Simulation summary

According to DFT (LDA), rhombohedral TiMo (#166) has a theoretical density of 7.824 g/cm^3, an average distance from each atom to its closest neighbor of 2.625 angstrom, a cell parameter a of 2.982 angstrom, a length of lattice vector c of 11.89 angstrom and a d_min(Mo–any atom) of 2.625 angstrom.

At the DD-r²SCANH with spin-orbit coupling level, monoclinic Ba2TaN3 (#15) shows an E_g^dir − E_g (DD-r2SCANH) of 0.01 eV.

According to DFT-r2SCAN, the tetragonal CaFeIrSi2 (001) surface (#119) has a specific surface energy of 1.4 J/m^2.

Experiment gives PdTe2 (C6, P-3m1) at ambient pressure a band gap of 0 eV (a metal, no gap). According to DFT-r2SCAN, trigonal palladium ditelluride (#164) (at 3 gigapascals) has a calculated energy band gap of 0.0 eV.